DFT results

ordered In0.75Ga0.25Sb (space group I-42m), +2% uniaxial strain along [110], other dimensions held by DFT (PBEsol) => energy relative to the unstrained cell 3.007 meV/atom, uniaxial stress, positive in tension 1.492 GPa
Ta3W2Mo3 (space group Immm), +0.8% uniaxial strain along [010] by EAM (force field) => energy relative to the unstrained cell 0.929 meV/atom, uniaxial stress, positive in tension 2.252 GPa
LaNiRhSn2 (space group P4/nmm), -3% biaxial strain in the (001) plane by r2SCAN meta-GGA => energy relative to the unstrained cell 19.13 meV/atom, mean in-plane stress, positive in tension -4.944 GPa
B20 MnSi (space group P2_13), +0.5% uniaxial strain along [001] by MACE-MPA-0 (machine-learned potential) => energy relative to the unstrained cell 0.278 meV/atom, uniaxial stress, positive in tension 1.510 GPa
Ni2Si (space group Pnma), -1% uniaxial strain along [010] by PET-OMat-S (machine-learned potential) => energy relative to the unstrained cell 0.712 meV/atom, uniaxial stress, positive in tension -2.100 GPa
ordered Hg0.25Zn0.75Se0.5Te0.5 (space group P3m1), +3% uniaxial strain along [11-20], other dimensions held by DFT (PBEsol) => energy relative to the unstrained cell 5.350 meV/atom, uniaxial stress, positive in tension 2.124 GPa
2H-Si, +2% biaxial strain in the (11-20) plane, other dimensions held by DFT (PBEsol) => energy relative to the unstrained cell 11.36 meV/atom, mean in-plane stress, positive in tension 4.357 GPa
3C-SiC (space group F-43m), +1% biaxial strain in the (111) plane by WC => energy relative to the unstrained cell 3.653 meV/atom, mean in-plane stress, positive in tension 5.700 GPa
K3InBr4 (space group I4/mmm), +3.6% biaxial strain in the (001) plane by r2SCAN+SOC => energy relative to the unstrained cell 10.72 meV/atom, mean in-plane stress, positive in tension 1.186 GPa
GaAlN2 (space group Cm), +0.75% uniaxial strain along [100] by r2SCAN meta-GGA => energy relative to the unstrained cell 0.586 meV/atom, uniaxial stress, positive in tension 2.300 GPa
Al4Ni3Ag (space group P-4m2), +1.6% uniaxial strain along [001] by EAM (force field) => energy relative to the unstrained cell 0.747 meV/atom, uniaxial stress, positive in tension 1.035 GPa
Hf2Co6B (space group Fm-3m), +1.5% biaxial strain in the (001) plane, other dimensions held by MACE-MPA-0 (machine-learned potential) => energy relative to the unstrained cell 6.724 meV/atom, mean in-plane stress, positive in tension 5.762 GPa
ordered Si0.5Ge0.5 (space group P-6m2), +2.4% shear strain between [0001] and [11-20] by SCAN+rVV10 => energy relative to the unstrained cell 1.916 meV/atom, shear stress 1.297 GPa
ordered Mg0.5Zn0.5O (space group P4/mmm), +3% uniaxial strain along [110], other dimensions held by PET-MAD-S 1.6 (machine-learned potential) => energy relative to the unstrained cell 6.520 meV/atom, uniaxial stress, positive in tension 6.851 GPa
TiNb5NiPt (space group Pmm2), +1.5% biaxial strain in the (100) plane, other dimensions held by MACE-MPA-0 (machine-learned potential) => energy relative to the unstrained cell 10.25 meV/atom, mean in-plane stress, positive in tension 6.209 GPa
3R-MoS2 (space group R3m), +6.75% shear strain between [11-20] and [0001] by r2SCAN+rVV10 => energy relative to the unstrained cell 4.040 meV/atom, shear stress 1.028 GPa